Computed values

formula  theory  energy from the start [eV]
Si: silicon with 1 F, 3 Si and 1 H added, in charge state +2, structure 7f59ad  Ours   (PBEsol)  0.33